Calculated properties

With HSE06, we obtain for Ga2Te3 [Cc, #9] a minimum direct CB1–CB2 splitting near the CBM (HSE06, up to 5 eV) of 0.06 eV. Calculations on bixbyite In2O3 (carriers: electrons) with HSE06 yield a minimum direct CB1–CB2 splitting near the CBM (HSE06, up to 5 eV) of 4.25 eV.